With r2SCAN with HSE06's shift, we obtain for non-crystalline Ge25Se29Te46 (remark: a learned potential made the glass; this method failed a lab check: Tauc gap, between like materials) a theoretical optical band gap (Tauc) of 0.718 eV.

With r2SCAN with HSE06's shift, we obtain for amorphous Ga42Ge30W20In8 oxide (remark: a learned potential made the glass) a theoretical optical band gap (Tauc) of 4.46 eV and a refractive index n at λ = 633 nm of 1.790.

Calculations on amorphous Ta61Ti39 oxide with r2SCAN with HSE06's shift (remark: a learned potential made the glass) yield a theoretical optical band gap (Tauc) of 4.297 eV and a refractive index n at λ = 633 nm of 2.204.

Calculations on amorphous Si79Al21 oxide with r2SCAN with HSE06's shift (remark: a learned potential made the glass) yield a theoretical optical band gap (Tauc) of 6.865 eV and a refractive index n at λ = 633 nm of 1.492.

With r2SCAN with HSE06's shift, we obtain for non-crystalline Ta0.51Nb0.4Bi0.09O2.41 (remark: a learned potential made the glass) a theoretical optical band gap (Tauc) of 4.277 eV and a refractive index n at λ = 633 nm of 2.099.

Calculations on non-crystalline Si0.62Li0.21Al0.17O1.6 with r2SCAN with HSE06's shift (remark: a learned potential made the glass) yield a theoretical optical band gap (Tauc) of 6.954 eV and a refractive index n at λ = 633 nm of 1.505.

With r2SCAN with HSE06's shift, we obtain for non-crystalline SiYBOxNy (Si:Y:B = 70:18:12, O:N = 43:57) (remark: a learned potential made the glass) a theoretical optical band gap (Tauc) of 4.419 eV and a refractive index n at λ = 633 nm of 1.898.

Calculations on non-crystalline La0.5Nb0.24Zr0.21Hf0.05O1.87 with r2SCAN with HSE06's shift (remark: a learned potential made the glass) yield a theoretical optical band gap (Tauc) of 4.60 eV and a refractive index n at λ = 633 nm of 2.125.

Calculations on non-crystalline HfSiOxNy (Hf:Si = 84:16, O:N = 67:33) with r2SCAN with HSE06's shift (remark: a learned potential made the glass) yield a theoretical optical band gap (Tauc) of 3.817 eV and a refractive index n at λ = 633 nm of 2.249.

With r2SCAN with HSE06's shift, we obtain for non-crystalline Si0.54Al0.46O1.77 (remark: a learned potential made the glass) a theoretical optical band gap (Tauc) of 6.32 eV and a refractive index n at λ = 633 nm of 1.548.

Calculations on amorphous B58Si42 oxynitride with 7% N with r2SCAN with HSE06's shift (remark: a learned potential made the glass) yield a theoretical optical band gap (Tauc) of 6.333 eV and a refractive index n at λ = 633 nm of 1.504.

With r2SCAN with HSE06's shift, we obtain for non-crystalline LaZrAlHfOxNy (La:Zr:Al:Hf = 38:25:19:18, O:N = 66:34) (remark: a learned potential made the glass) a theoretical optical band gap (Tauc) of 3.532 eV and a refractive index n at λ = 633 nm of 2.246.

Calculations on non-crystalline AlHfOxNy (Al:Hf = 71:29, O:N = 94:6) with r2SCAN with HSE06's shift (remark: a learned potential made the glass) yield a theoretical optical band gap (Tauc) of 5.397 eV and a refractive index n at λ = 633 nm of 1.857.